monoclinic Hg₃VS₂F₆ [No. 12] by r2SCAN+U+rVV10 => hole mass within layers 3.4 m_e, hole density of states mass 4.8 m_e, effective density of valence states at 300 K 2.7e+20 per cm³, distance to the next valence band of its spin 1.22 eV, distance to the valence top of the other spin 1.24 eV
monoclinic Sc₂OBr₂ [No. 12] by r2SCAN+rVV10 => hole mass within layers 1.7 m_e, hole density of states mass 3.2 m_e, effective density of valence states at 300 K 1.4e+20 per cm³, distance to the next valence band of its spin 0.60 eV, distance to the valence top of the other spin 0.32 eV